First-principles data

G₀W₀@r²SCAN (with r²SCAN's spin-orbit coupling added) predicts that Hg$_2$K$_2$Sb$_2$Te$_5$Se (space group Pmn2$_1$, no. 31) has a calculated least direct gap by G0W0 with spin-orbit coupling of 1.61 eV and a calculated excess of the least direct gap over the band gap by G0W0 with spin-orbit coupling of 0.00 eV. G₀W₀@r²SCAN (with r²SCAN's spin-orbit coupling added) predicts that SnIn$_2$ZnO$_6$ (space group R3, no. 146) has a calculated least direct gap by G0W0 with spin-orbit coupling of 3.44 eV and a calculated excess of the least direct gap over the band gap by G0W0 with spin-orbit coupling of 0.04 eV. G₀W₀@r²SCAN (with r²SCAN's spin-orbit coupling added) predicts that CsBF$_4$ (space group Pnma, no. 62) has a calculated least direct gap by G0W0 with spin-orbit coupling of 13.13 eV and a calculated excess of the least direct gap over the band gap by G0W0 with spin-orbit coupling of 0.03 eV. G₀W₀@r²SCAN (with r²SCAN's spin-orbit coupling added) predicts that Ca$_3$Ge$_2$O$_7$ (space group Cmc2$_1$, no. 36) has a calculated least direct gap by G0W0 with spin-orbit coupling of 5.38 eV and a calculated excess of the least direct gap over the band gap by G0W0 with spin-orbit coupling of 0.14 eV.